DFT results

r²SCAN+rVV10 predicts that C₁₉H₁₈ClNO [P-1, No. 2] has a unit cell volume (80 atoms) of 734.4 Å³.
TM gives wurtzite boron phosphide [P6₃mc, No. 186] a unit cell volume (Z = 2) of 45.87 Å³.
r2SCAN meta-GGA predicts that AgCuCo₂O₄ [P-6m2, No. 187] has a conventional cell volume (8 atoms) of 82.61 Å³.
r2SCAN meta-GGA predicts that SrCu₂SiSSe₃ [P1, No. 1] has a cell volume V of 181.9 Å³, a number of formula units Z of 1 and a volume per atom of 22.73 Å³.
DFT (PBE) gives V3MnAs2 [Pm] a unit cell volume (Z = 3) of 256.7 Å³ and a volume per atom of 14.26 Å³.
r2SCAN meta-GGA gives CsPd₂Rh₂O₈ [C2/m, No. 12] a unit cell volume of 322.7 Å³, a number of formula units Z of 2 and a volume per atom of 12.41 Å³.
r2SCAN meta-GGA gives TiTaMoSi6 [P2] a volume of the unit cell (9 atoms) of 125.2 Å³.
r2SCAN meta-GGA gives Ca₄PtCu₃ [Pmm2, No. 25] a conventional cell volume of 187.2 Å³ and a number of atoms in the cell of 8.
r2SCAN meta-GGA gives LaCo2Ge2 [I4/mmm] a volume of the unit cell (Z = 2) of 170.0 Å³.
r2SCAN meta-GGA gives SrPbCr2O8 [P-3m1] a unit cell volume (12 atoms) of 209.2 Å³.
DFT-LDA predicts that Al₄PSb₃ [P3m1, No. 156] has a cell volume V of 209.2 Å³ and a number of formula units Z of 1.
DFT-LDA predicts that TiSiO₄ (titanium orthosilicate) [Cmmm, No. 65] has a volume of the unit cell of 107.1 Å³, a number of formula units Z of 2 and a volume per atom of 8.924 Å³.
DFT (PBEsol) predicts that BaVCl₆ [R-3, No. 148] has a volume of the unit cell (hexagonal axes) of 562.4 Å³ and a number of formula units Z of 3.
TPSS gives YTiO₃ [Pm-3m, No. 221] a unit-cell volume of 58.17 Å³ and a number of atoms in the cell of 5.
DFT-LDA gives LaCoIn₂Bi [P4/mmm, No. 123] a volume of the conventional unit cell (Z = 1) of 120.5 Å³ and a volume per atom of 24.11 Å³.
rSCAN predicts that V₃Pd₂Pt [P4/mmm, No. 123] has a volume of the conventional unit cell of 83.62 Å³ and a number of formula units Z of 1.
r²SCAN+rVV10 predicts that ScAl₃N₄ [Pm, No. 6] has a volume of the unit cell of 90.16 Å³, a number of formula units Z of 1 and a volume per atom of 11.27 Å³.
r2SCAN meta-GGA gives Ca₃Mn₂Ni₄As₆ [I4/mmm, No. 139] a unit cell volume of 536.7 Å³ and a number of atoms in the cell of 30.
DFT-LDA predicts that MgAg₂SiTe₄ [I-4, No. 82] has a unit cell volume (Z = 2) of 472.6 Å³.
r2SCAN meta-GGA predicts that Hg3Be5S5Se3 [P3m1] has a unit cell volume of 309.0 Å³, a number of formula units Z of 1 and a volume per atom of 19.31 Å³.
CHGNet 0.3.0 (machine-learned potential) predicts that TiO2 [C2] has a volume of the conventional unit cell (Z = 8) of 610.0 Å³.
MACE-MPA-0 (machine-learned potential) gives Li₂TlInI₄ [P2/m, No. 10] a cell volume V of 285.1 Å³ and a number of atoms in the cell of 8.
DFT (PBEsol) predicts that SrMnN₂ [I-42d, No. 122] has a volume of the unit cell (16 atoms) of 213.4 Å³ and a volume per atom of 13.34 Å³.
DFT (PBEsol) gives ordered In₀.₂₅Ga₀.₂₅Al₀.₅Sb [Amm2, No. 38] a conventional cell volume of 486.4 Å³ and a number of atoms in the cell of 16.